Simulation summary

Within r²SCAN, AlIn2Y3 (space group Cmmm, No. 65) is found to have a volume-normalised absorption cross-section of a small spherical particle in water over 400–700 nm of 13 μm²/μm³ and a volume-normalised absorption cross-section of a small spherical particle in water over 700–1350 nm of 3.3 μm²/μm³. AuBa2La (space group P4mm, No. 99) was studied in r²SCAN, where its volume-normalised absorption cross-section of a small spherical particle in water over 400–700 nm equals 38 μm²/μm³ and its volume-normalised absorption cross-section of a small spherical particle in water over 700–1350 nm equals 6.8 μm²/μm³. Within r²SCAN+rVV10, Sr4AlSb4 (space group P42/nmc) is found to have a volume-normalised absorption cross-section of a small spherical particle in water over 400–700 nm of 8.6 μm²/μm³ and a volume-normalised absorption cross-section of a small spherical particle in water over 700–1350 nm of 5.4 μm²/μm³. filled skutterudite P12Ru4Sr was studied in r²SCAN, where its volume-normalised absorption cross-section of a small spherical particle in water over 400–700 nm equals 4.0 μm²/μm³ and its volume-normalised absorption cross-section of a small spherical particle in water over 700–1350 nm equals 5.3 μm²/μm³.